Calculated properties

MgSeO3 [R-3] | vdW-DF3-opt2 | volume of the unit cell (hexagonal axes) 390.9 Å³ | number of formula units Z 6
Zr6NiBi2 [P-62m, No. 189] | r2SCAN+rVV10 | volume of the unit cell 197.4 Å³ | number of atoms in the cell 9
beta-lithium aluminide | r2SCAN meta-GGA | volume of the unit cell 256.7 Å³ | number of formula units Z 8 | volume per atom 16.05 Å³
Au2O3Se3S [P1] | r2SCAN+rVV10 | volume of the unit cell (Z = 7) 1237 Å³